Calculated properties

We ran DFT (r2SCAN) on tetragonal aluminium monoxycarbide (Al₂CO) (I4̄2d, tetragonal) and found that its highest infrared-active longitudinal optical mode frequency is 944 cm^-1.
We ran DFT (r2SCAN) on HfTiNbSn (P4mm) and found that its G is 54.3 GPa, its E is 143 GPa, its Poisson's coefficient ν is 0.31, its ρ is 9.32 g/cm^3, its incompressibility K is 126 GPa and its elastic anisotropy index Aᵁ is 0.75.